| compound | space group | method | remark | result |
|---|---|---|---|---|
| Li2In4Se4S | P-3m1, No. 164 | r2SCAN+rVV10 | - | conventional cell volume 569.1 Å³; number of formula units Z 2 |
| La3Ni2N3P2 | I4/mmm, No. 139 | MACE-MPA-0 (machine-learned potential) | - | unit cell volume (20 atoms) 311.2 Å³ |
| CsPbI3 | I4/mcm, No. 140 | DFT-HSE06 | - | volume of the conventional unit cell 995.1 Å³; number of formula units Z 4 |
| CeCuOTe | P4/nmm, No. 129 | DFT-r2SCAN | - | volume of the conventional unit cell 159.6 Å³; number of atoms in the cell 8 |
| FeOCl | Pmmn, No. 59 | rev-vdW-DF2 | not the ground state | unit-cell volume (Z = 2) 94.21 Å³ |
| Hf2GaC | R-3m | PET-MAD-S 1.6 (machine-learned potential) | - | volume of the conventional unit cell (hexagonal axes) 194.5 Å³; number of atoms in the cell 12 |
| CeNiScSe3 | Cmcm, No. 63 | DFT-r2SCAN | - | unit cell volume (24 atoms) 503.8 Å³ |
| NbVW2 | Fm-3m, No. 225 | DFT-r2SCAN | - | unit-cell volume (Z = 4) 250.1 Å³ |
| Sr2Sb | I4/mmm, No. 139 | DFT-r2SCAN | - | unit cell volume 451.6 Å³; number of atoms in the cell 12 |
| Y3ZnGa3Ge2 | P-62m, No. 189 | DFT-r2SCAN | - | volume of the unit cell 179.8 Å³; number of formula units Z 1 |
| BiSbSeTe2 | P2/m, No. 10 | SCAN+rVV10 | - | unit cell volume 317.8 Å³; number of formula units Z 2; volume per atom 31.77 Å³ |
| alpha-cristobalite SiO2 | P4_12_12, No. 92 | DFT-PBE | - | cell volume 184.4 Å³; number of formula units Z 4 |